With LDA, we obtain for BaSb$_{3}$ in P2$_{1}$/c a unit cell volume (16 atoms) of 538.7 Å³.
With r2SCAN+rVV10, we obtain for Rb$_{2}$SiTeSe$_{2}$ in C2/m a unit cell volume (Z = 4) of 838.8 Å³.
Calculations on potassium metatantalate in Amm2 with LDA yield a unit cell volume (10 atoms) of 123.4 Å³.
With r²SCAN, we obtain for AlAuS$_{2}$ in P2/c a unit cell volume of 150.5 Å³ and a number of formula units Z of 2.
Calculations on SnPd$_{2}$Pr in Fm-3m with r²SCAN yield a unit cell volume (Z = 4) of 332.3 Å³.
With GGA-PBE, we obtain for NbTaLi$_{2}$O$_{6}$ in R3 a unit cell volume (hexagonal axes) of 325.8 Å³ and a number of atoms in the cell of 30.
Calculations on Zn$_{2}$CdMgTe$_{4}$ in I-42m with r2SCAN+rVV10 yield a unit cell volume of 495.4 Å³ and a number of formula units Z of 2.
Calculations on CuSc$_{6}$TeSe in P-6 with GGA-PBEsol yield a unit cell volume of 181.4 Å³ and a number of atoms in the cell of 9.
Calculations on green phase Y-211 with r2SCANh yield a unit cell volume (36 atoms) of 489.6 Å³.
Calculations on In3AsSb2 in P63mc with LDA yield a unit cell volume (Z = 2) of 380.1 Å³.
Calculations on Rb5NaP2 in P-6m2 with LAK yield a unit cell volume of 293.6 Å³ and a number of formula units Z of 1.
With MACE-MPA-0 (machine-learned potential), we obtain for BaZrAl4SiGe3 in Pm a unit cell volume (10 atoms) of 217.0 Å³.
Calculations on Na2TlBr3 in Immm with GGA-PBEsol yield a unit cell volume of 354.4 Å³ and a number of atoms in the cell of 12.
With r2SCAN+rVV10, we obtain for Hg$_{4}$MgTe$_{5}$ in I-4m2 a unit cell volume of 689.0 Å³, a number of formula units Z of 2 and a volume per atom of 34.45 Å³.
Calculations on Pb$_{3}$As$_{2}$Te$_{2}$S$_{4}$ in R-3m with r2SCAN+rVV10 yield a unit cell volume (hexagonal axes, Z = 3) of 855.7 Å³.
Calculations on InZr$_{3}$B in Pm-3m with optB88-vdW yield a unit cell volume (Z = 1) of 102.1 Å³.
With PBE0, we obtain for Ti$_{2}$ScRbO$_{6}$ in P2$_{1}$/m a unit cell volume (20 atoms) of 304.2 Å³ and a volume per atom of 15.21 Å³.
With GGA-PBE, we obtain for lithium hydroselenide in Ama2 a unit cell volume of 224.8 Å³ and a number of formula units Z of 4.
With GGA-PBE, we obtain for Hg$_{2}$SSe in P-4m2 (remark: doubtful) a unit cell volume of 115.6 Å³ and a number of atoms in the cell of 4.
With r2SCAN+SOC, we obtain for TaWRe2P4 in #42 a unit cell volume of 463.8 Å³ and a number of formula units Z of 4.
Calculations on Al$_{6}$TiSc in P-6m2 with r²SCAN yield a unit cell volume (Z = 1) of 130.6 Å³.
Calculations on Zn$_{2}$Ca$_{3}$O$_{5}$ in P2$_{1}$/m with r²SCAN yield a unit cell volume of 265.2 Å³ and a number of formula units Z of 2.
With r2SCAN+rVV10, we obtain for rubidium perchlorate in P6$_{3}$mc a unit cell volume of 228.0 Å³ and a number of formula units Z of 2.
With SevenNet-0 (machine-learned potential), we obtain for BeCd2Te3 in Cc a unit cell volume (Z = 4) of 745.4 Å³.